| Crystal | Space group | System | Functional | Linear specific heat coefficient γ [mJ/(mol K²)] |
|---|---|---|---|---|
| rhombohedral ReTiS$_{4}$ | R3m | - | PBEsol+DMFT | 12.780 |
| Mn2N | P63/mmc | at 6 GPa | PBEsol+DMFT | 9.012 |